DFT results

compound & symmetry & method & result \\
\hline
HfTa$_3$Se$_8$ & No. 47 & MACE-MPA-0 (machine-learned potential) & cell volume V 291.6 Å³; number of atoms in the cell 12 \\
cobalt (Co) & No. 225 & r2SCAN & cell volume V (4 atoms) 43.36 Å³ \\
Y$_3$GaSe$_2$ & No. 71 & r2SCAN & cell volume V 295.7 Å³; number of atoms in the cell 12 \\
Rb$_2$CuTaS$_4$ & No. 70 & r2SCAN & cell volume V (Z = 8) 1828 Å³; volume per atom 28.57 Å³ \\